Sr2Pb2TeBr6 (Imm2) by HSE06 with spin-orbit coupling => HSE06 spin splitting at the conduction band minimum 195 meV, HSE06+SOC band gap 2.24 eV, HSE06 spin-splitting energy ΔE at the VBM 230 meV, HSE06 conduction-band-edge Rashba constant 1.09 eV Å, Eg^dir − Eg (HSE06+SOC) 0.13 eV, valley splitting energy at the top of the valence band with the HSE06 hybrid functional 230 meV